DFT results

Sn4Se7S (space group #160) by r²SCAN -> mean atomic volume 26.8 Å³/atom
Ba-Mg-Au compound BaMg2Au (space group #63) by r²SCAN -> incompressibility 32 GPa
LaAs2P3 (space group P21/m) by r2SCAN + spin-orbit coupling (remark: The undoped crystal's own electrons and holes change the coefficient by 10 μV/K or more up to 10²⁰ per cm³ at 300 K, up to 10²⁰ at 600 K and up to 10²⁰ at 900 K, and the second set's often at heavier doping and lower temperature too. Those values, of which some even have their sign reversed, hang on the overlap, and on giving electrons and holes the same relaxation time. r2SCAN can close a real gap. HSE06 gives these bands a gap of 0.09 eV) -> thermoelectric power of the undoped crystal along its lowest-resistivity direction at room temperature 95 μV K⁻¹, thermoelectric power of the undoped crystal along its lowest-resistivity direction at 600 K 97 μV K⁻¹, thermoelectric power of the undoped crystal along its lowest-resistivity direction at 900 K 88 μV K⁻¹, intrinsic Seebeck coefficient along the second most conductive axis at room temperature -72 μV K⁻¹, intrinsic Seebeck coefficient along the second most conductive axis at 600 K -81 μV K⁻¹, intrinsic Seebeck coefficient along the second most conductive axis at 900 K -83 μV K⁻¹
Ag-In compound Ag3In4 (space group #191) by r²SCAN -> real dielectric function ε_1(633 nm) -28, Im(ε) at 633 nm 14
Ac3MoN5 (actinium molybdenum nitride) (space group #140) by r2SCAN shifted to the HSE06 gap -> theoretical blueshift of the absorption onset from the bandgap 0.73 eV, direct absorption edge (α = 10 μm⁻¹) 3.07 eV, α_dir(589 nm) 0.40 per μm, limiting efficiency of a 0.5-micrometre-thick solar cell based on the direct absorption spectrum 13.4 %
diamond cubic Si (space group Fd-3m), C on Si's site next to interstitial O by HSE -> binding energy of the complex (E_F at the VBM, positive means attraction) 0.56 eV, binding energy of the complex (E_F at midgap, positive means attraction) 0.56 eV, binding energy of the complex (E_F at the CBM, positive means attraction) 0.56 eV, binding energy of the complex (neutral pair from neutral constituents, positive means attraction) 0.56 eV
V4SbTe8 (space group #216) by r2SCAN+rVV10 -> 3d orbital population per V atom (occupied states) 3.8, band center ε_3d − E_F of occupied V states -1.53 eV, 5s orbital population per Sb atom (occupied states) 1.8, band center ε_5s − E_F of occupied Sb states -9.76 eV, 5p orbital population per Sb atom (occupied states) 3.0, 5s orbital population per Te atom (occupied states) 1.8
Ba-Ag-Sn compound Ba2AgSn (space group #11) by r²SCAN -> average Bader volume of Ba 33.9 Å³, average Bader volume of Ag 38.5 Å³, average Bader volume of Sn 48.8 Å³